Simulation summary

film of tetragonal FeNi(100) on monoclinic Zn$_3$Mo$_2$O$_9$(001) by r²SCAN+rVV10 with HSE06 band edges (remark: this method failed a lab check: a barrier's change between two metals on one substrate) -> Schottky barrier Φ$_n$ 1.44 eV, Schottky barrier Φ$_p$ 2.96 eV
Ru$_4$NiY$_5$ (P4/mmm, no. 123) by r2SCAN -> Y 4d PDOS at E$_F$ (states/eV/Y atom) 0.33, Ni 3d PDOS at E$_F$ (states/eV/Ni atom) 0.24, Ru 4d PDOS at E$_F$ (states/eV/Ru atom) 0.44
Sn$_3$Ag$_2$Ni$_2$ (Amm2, no. 38) by PET-OMat-S (machine-learned potential) -> Hill shear modulus 19.90 GPa, aggregate Young's modulus Y (VRH) 54.85 GPa, Poisson's ratio (Voigt–Reuss–Hill average) 0.379, polycrystalline longitudinal sound velocity 3.487 km/s, isotropic aggregate V$_S$ 1.542 km/s, Debye characteristic temperature from elastic data 192.4 K
monoclinic Co$_2$Na$_2$TeO$_6$ by r²SCAN+U -> main component V$_{zz}$ of the EFG tensor at Na -0.84 ×10²¹ V/m², EFG asymmetry parameter η at the Na site 0.66, Na NQCC (absolute value) 2.12 MHz, highest Na NQR frequency 1.13 MHz, main component V$_{zz}$ of the EFG tensor at Co 10.6 ×10²¹ V/m², EFG asymmetry parameter η at the Co site 0.03
ZnCd$_2$MgSe$_4$ (Pm, no. 6), neutral Zn-on-Mg antisite defect (Zn$_{Mg}$), 32 atoms/cell by r2SCAN -> average outward displacement of the defect's nearest neighbors -0.092 Å, maximum displacement of a host atom from its unrelaxed position 0.100 Å
HfVCN (R3m, no. 160) by r²SCAN+SOC -> density of states within about 0.2 eV of the Fermi energy 0.441 states/eV per atom, mean magnitude of the group velocity on the Fermi surface 4.055 10⁵ m/s
In$_3$Au$_8$Ag$_2$ (C2/m, no. 12) by r2SCAN -> main component V$_{zz}$ of the EFG tensor at Ag 0.91 ×10²¹ V/m², EFG asymmetry parameter η at the Ag site 0.41
Sn$_2$ZrSe$_4$ (Pbam, no. 55) by r²SCAN+SOC (remark: The undoped crystal's own electrons and holes change the coefficient by 10 μV/K or more up to 10¹⁸ per cm³ at 600 K and up to 10¹⁹ at 900 K, and the second set's often at heavier doping and lower temperature too. Those values hang on the gap, and on giving electrons and holes the same relaxation time. r2SCAN usually makes a gap too narrow. HSE06 gives these bands a gap of 0.99 eV) -> intrinsic electrical conductivity divided by the relaxation time at 600 K 0.013 ×10¹⁸ per Ω m s, intrinsic electrical conductivity divided by the relaxation time at 900 K 0.20 ×10¹⁸ per Ω m s